Simulation summary

crystal & symmetry & case & method & result \\
\hline
Ti$_{12}$Zn$_{3}$Ga & P4/mmm, #123 & - & r2SCAN & ρλ along the worst axis 19.9 ×10⁻¹⁶ Ω m² \\
Sc$_{2}$Rh$_{2}$Ga$_{3}$ (0 0 1) surface & C2/m, #12 & terminated by Ga over Sc & r2SCAN & workfunction 4.15 eV \\